Q: What does r2SCAN+rVV10 give for Ba1 Ca1 P2 Sr1 (Cmc2₁)?
A: The conventional cell volume (Z = 4) is 626.6 Å³.

Q: What does SevenNet-0 (machine-learned potential) give for Hf4Ni4Pb3Si (P-43m)?
A: The unit cell volume is 227.6 Å³, the number of formula units Z is 1 and the volume per atom is 18.97 Å³.